DD-r2SCANH predicts that ordered Sc0.25In0.25Al0.5N [P2/m] (pressure: 2 GPa) has a computed lowest direct band-gap energy E_dir of 3.304 eV.
DFT-PBEsol predicts that Ag substituting for Mg in MgLaPt [P4/nmm] (1 in 8) has a DOS within ~0.4 eV of EF of 0.624 states/eV per atom.
r2SCAN+SOC predicts that holes in Zn(HSeO3)2·2H2O [P21/c] (remark: The holes are so heavy that they may hop rather than move in bands, which the calculation assumes) has a Seebeck coefficient at 600 K and a carrier concentration of 1e+18 cm⁻³ of 834 uV/K, a Seebeck coefficient at 600 K and a carrier concentration of 1e+19 cm⁻³ of 635 uV/K, a Seebeck coefficient at 600 K and a carrier concentration of 1e+20 cm⁻³ of 437 uV/K and a Seebeck coefficient at 600 K and a carrier concentration of 1e+21 cm⁻³ of 236 uV/K.
r2SCAN+rVV10 predicts that C12H18Cl4N4Zn [P-1] has a density-of-states mass of conduction electrons of 6.5 mₑ, a 300 K effective density of conduction-band states NC of 4.1e+20 cm^-3, a ΔE to next CB of 0.09 eV, an effective mass of a hole (m*h) of 14 mₑ, an effective hole mass for density of states calculations of 6.5 mₑ and a 300 K effective density of valence-band states NV of 4.1e+20 cm^-3.
r2SCAN with HSE06 band edges predicts that silicon-site arsenic (AsSi) in FeSi-type ruthenium monosilicide [P2_13] (in the growth limit that most favours this defect) (remark: further charges may be stable) has a defect formation energy at the valence band maximum (q = +1) of 0.33 eV.
DFT (r2SCAN) predicts that Mg2CuSe3 [P6_3/mcm] has a Bader volume averaged over Cu sites of 16.0 Å^3, a Bader volume averaged over Mg sites of 6.1 Å^3 and a Bader volume averaged over Se sites of 33.0 Å^3.
r2SCAN shifted to the HSE06 gap+SOC gives AcH2At [P-3m1] a zero-frequency electronic refractive index of 2.31, an optical permittivity ε_opt of 5.33, a refractive index at a wavelength of 589 nm of 2.45, a birefringence in the long-wavelength limit of 0.030, a 589 nm birefringence of 0.044 and a direct absorption edge (α = 1 μm⁻¹) of 3.08 eV.
hybrid DFT (HSE06) gives InZn2PN4 [Pmn2_1] a ΔHf of -0.36 eV atom⁻¹.